r²SCAN run on Sc2Se2S (C2/m) finished: nearest neighbours (Sc–S) = 2.56 Å, nearest neighbours (Sc–Se) = 2.67 Å
GGA-PBEsol run on Zn3SSeTe (Imm2), uniaxial [010] strain of +3%, laterally clamped finished: hole mass (harmonic mean over directions) = 0.221 m_e, energy relative to the unstrained cell = 6.299 meV/atom, uniaxial stress, positive in tension = 3.039 GPa
r²SCAN run on NaGeTaO5 (C2/c) finished: strongest infrared line = 525 cm-1, strongest infrared line's intensity = 1538 km/mol, total infrared intensity = 9287 km/mol, highest polar longitudinal frequency = 909 cm-1
r2SCAN+SOC run on C13H12Br2N4OZn (P-1) finished: valence spin splitting = 0.00 meV, valence spin splitting coefficient α = 0.00 eV Å, conduction spin splitting = 0.00 meV, conduction spin splitting coefficient α = 0.00 eV Å
r2SCAN+U run on Fe2O2(TeO3) (P2_1/c) finished: vibrational free energy (50 K) = 65 meV/atom, vibrational free energy (100 K) = 64 meV/atom, vibrational free energy (200 K) = 55 meV/atom, vibrational free energy (298 K) = 39 meV/atom, vibrational free energy (600 K) = -47 meV/atom, vibrational free energy (1000 K) = -217 meV/atom
r2SCAN+rVV10 with HSE06 band edges run on Cu(C4H4N2)(SCN) (P2_1), point defect P(N), 2a site (0.23, 0.88, 0.29), in equilibrium with the host's decomposition products finished: formation energy with Fermi level at valence band top (charge 0) = 0.94 eV
r2SCAN with HSE06 band edges run on NiSb/GaSb(110) contact (remark: this method failed a lab check: a barrier's change between two contacts on one III–V crystal; this method failed a lab check: a barrier's change between two nitrides or other such compounds on Si or Ge) finished: electron barrier = 0.35 eV, hole barrier = 0.18 eV
PBEsol+DMFT run on BaSr2Fe2Si4O14 (C2) finished: largest lasting moment of a d shell in the paramagnet = 4.721 μB, largest instantaneous moment of a d shell = 4.746 μB
r²SCAN run on Ba2AgAl4Ge3 (P-4m2) finished: resistivity times mean free path along worst axis = 97.5 ×10⁻¹⁶ Ω m²
HSE run on NaTm(SO4)2 (P21/m) (remark: 4f levels left out) finished: calculated least direct gap = 8.04 eV
r2SCAN+SOC run on alpha-ZrNI, electrons as charge carriers finished: Seebeck coefficient at 300 K (doping 1e+18 per cm³) = -477 μV/K, Seebeck coefficient at 300 K (doping 1e+19 per cm³) = -279 μV/K, Seebeck coefficient at 300 K (doping 1e+20 per cm³) = -90 μV/K
r2SCAN+U run on K2NiO2 (101) (I4/mmm), K-terminated, with O beneath finished: tensile surface stress averaged over directions = 0.0 N/m
r2SCAN+U run on Sr2Co(SeO3)3 (P-1), absolute temperature 300 K finished: lattice thermal conductivity = 1.3 W/(m K), isotopically pure lattice thermal conductivity = 1.3 W/(m K), lattice thermal conductivity in 100 nm grains = 1.1 W/(m K), lattice thermal diffusivity = 0.62 mm²/s, isochoric heat capacity = 2.15 MJ/(m³ K), heat capacity weighted anharmonic linewidth percent of frequency = 4.0
HSE run on Cu2HgSiS4 (Pmn21), Li on Hg's site finished: transition level above valence band (0/-1) = 0.07 eV, transition level below conduction band (0/-1) = 1.57 eV
r²SCAN run on BaSrPbTiO6 (I-4) finished: density = 6.97 g/cm³, energy above competing phases = 40 meV/atom, cohesive energy = 5.48 eV/atom
r2SCAN+rVV10 shifted to the HSE06 gap run on C2H6AlCl3Te (Pbcm) finished: onset of direct absorption at 1 per μm = 5.13 eV, calculated onset above band gap = 0.17 eV, onset of direct absorption at 10 per μm = 6.00 eV, direct absorption at 589 nm = 0.00 per μm, efficiency of an ideal solar cell 0.5 μm thick by direct absorption = 0.0 %